First-principles data

compound	space group	functional	result
InGaAsCl	R3m, No. 160	rev-vdW-DF2	cell volume V (hexagonal axes, 12 atoms) 348.2 Å³; volume per atom 29.02 Å³
Cd(OH)Cl	P-3m1	r²SCAN+rVV10	unit cell volume (8 atoms) 120.7 Å³
Zr6N	P-31m, No. 162	DFT (LDA)	volume of the unit cell (Z = 1) 136.1 Å³
Ti4HgCdZn2B7	P-3m1	DFT (r2SCAN)	unit-cell volume (Z = 2) 350.7 Å³; volume per atom 11.69 Å³
SiO2	P213, No. 198	DFT (PBEsol)	unit-cell volume (24 atoms) 369.4 Å³
Pt3CuAu5	P31m, No. 157	DFT (r2SCAN)	unit-cell volume (9 atoms) 144.8 Å³; volume per atom 16.09 Å³
ZrCoSi	Pnma, No. 62	optPBE-vdW	volume of the conventional unit cell (Z = 4) 179.6 Å³
GdAgSSe	I41md, No. 109	SevenNet-l3i5 (machine-learned potential)	unit cell volume (16 atoms) 386.6 Å³; volume per atom 24.16 Å³
In4N3P	Pm, No. 6	DFT (PBEsol)	unit cell volume 141.0 Å³; number of atoms in the cell 8
InAl5PAs5	Cm, No. 8	MACE-MPA-0 (machine-learned potential)	conventional cell volume 569.7 Å³; number of formula units Z 2
ZrSi2	I4/mmm, No. 139	DFT (r2SCAN)	cell volume (6 atoms) 98.29 Å³; volume per atom 16.38 Å³
Sr3GeO5	P-43m, No. 215	rVV10	cell volume V (9 atoms) 154.8 Å³